RuO2 in P42/mnm, +1% uniaxial strain along [001], other dimensions held
functional: DFT-PBEsol
c-axis resistivity–mean free path product: 11.44 10⁻¹⁶ Ω m²
E(ε) − E(0): 1.806 meV atom⁻¹
uniaxial tensile stress (negative in compression): 5.686 GPa